Computed values

Within DFT-r2SCAN, VMoB3 (Cmcm) is found to have an elastic constant (C11) of 527 GPa, an elastic constant (C12) of 185 GPa, an elastic constant (C13) of 147 GPa, an elastic constant (C22) of 601 GPa, an elastic constant (C23) of 166 GPa and an elastic constant (C33) of 655 GPa.

tetrataenite (FeNi) was studied in DFT-PBEsol, where its mean spin polarisation of a current that phonons alone scatter equals 75 %, its largest spin polarisation along any direction of a current that phonons alone scatter equals 77 %, its size of the mean spin polarisation of a current that phonons alone scatter equals 75 % and its phonon-limited resistivity at 300 K along the best direction equals 2.64 μΩ cm.

Within r²SCAN+SOC, Hf2N3Ta (No. 71) is found to have a density of states within about 0.2 eV of the Fermi level of 0.295 states/eV per atom.

Within DFT-r2SCAN, Al2CaP2 (No. 194) is found to have a bulk over shear modulus of 1.41, a longitudinal sound speed of 7.66 km/s, a transverse sound speed of 4.63 km/s, a mean sound speed of 5.12 km/s, a Debye temperature of 549 K and a minimum lattice thermal conductivity of 1.2 W/(m K).

Within DFT-r2SCAN, CuNb2Pt9 (No. 123) is found to have an interband ε2 (0.5 eV) of 36, an interband ε2 (0.75 eV) of 43, an interband ε2 (1 eV) of 56, an interband ε2 (1.25 eV) of 53, an interband ε2 (1.5 eV) of 47 and an interband ε2 (2 eV) of 45.

Cd2InLa4Tl (No. 166) was studied in DFT-r2SCAN, where its mean Bader charge (La) equals 1.20 e, its mean Bader charge (Cd) equals -0.96 e, its mean Bader charge (Tl) equals -1.48 e and its mean Bader charge (In) equals -1.42 e.

CaN6Y3Zr2 (No. 12) was studied in DFT-r2SCAN, where its colour CIELAB (L*) equals 53, its colour CIELAB (a*) equals -8, its colour CIELAB (b*) equals -5 and its colour CIELAB (C*) equals 10.

HfMgSc (No. 129) was studied in DFT-r2SCAN, where its absorption of a small sphere in water (400 to 700 nm) equals 19 μm²/μm³ and its absorption of a small sphere in water (700 to 1350 nm) equals 4.6 μm²/μm³.

Within DFT-HSE06, Cu2Co3PtAl2 (Pmmm) (on the lattice of Ir2Co3PtAl2) is found to have a calculated band gap of 0.0 eV.

AlC3S6Ta6 (No. 12) was studied in DFT-r2SCAN, where its bulk modulus equals 132 GPa.

a ZnSnP2(110) [I-42d]/GaP(110) [F-43m] stack was studied in r²SCAN+rVV10 with dielectric-dependent hybrid r²SCAN band edges (remark: not checked against measurements), where its valence offset (film less substrate) equals 0.20 eV and its conduction offset (film less substrate) equals -0.32 eV.

Within DFT-r2SCAN, AgCaMg2 (No. 129) is found to have a mean Bader charge (Ca) of 1.34 e, a mean Bader charge (Mg) of 0.67 e and a mean Bader charge (Ag) of -2.68 e.